With DFT-r2SCAN, we obtain for Sc$_5$CoBi$_2$ intermetallic [Pbam] a 3d-projected electron count per Sc site in the occupied bands of 1.9, a centre of gravity of the occupied Sc 3d states with respect to the Fermi energy of -1.70 eV, a 3d-projected electron count per Co site in the occupied bands of 7.9, a centre of gravity of the occupied Co 3d states with respect to the Fermi energy of -2.02 eV, a 6s-projected electron count per Bi site in the occupied bands of 1.7 and a centre of gravity of the occupied Bi 6s states with respect to the Fermi energy of -11.69 eV. With r2SCAN+rVV10, we obtain for rubidium plutonium oxide (Rb$_5$PuO$_4$) [P$\bar{1}$] a 2p-projected electron count per O site in the occupied bands of 5.0 and a normalized first moment of the occupied O 2p projected density of states about the VBM of -2.73 eV.